First-principles data

Q: What does TPSS give for LiPtAuGa in F-43m, #216?
A: The volume of the conventional unit cell is 244.5 Å³, the number of atoms in the cell is 16 and the volume per atom is 15.28 Å³.

Q: What does PBEsol give for Hf4CN3 in P3m1, #156?
A: The volume of the unit cell is 93.12 Å³, the number of formula units Z is 1 and the volume per atom is 11.64 Å³.